First-principles data

r²SCAN+rVV10 run on rock-salt strontium monosulfide (Fm-3m) finished: slope of ω(P) for the highest-energy phonon = 7.3 cm-1/GPa, −∂ln ν/∂ln V for the topmost phonon mode = 2.09, min. Grüneisen γ (modes ≥ 50 cm-1) = 2.09, bulk modulus = 54 GPa; vs experiment: bulk modulus 58 GPa
DFT (r2SCAN) run on ScGa (Cmcm) finished: slope of ω(P) for the highest-energy phonon = 5.0 cm-1/GPa, −∂ln ν/∂ln V for the topmost phonon mode = 1.69, min. Grüneisen γ (modes ≥ 50 cm-1) = 0.9, bulk modulus = 82 GPa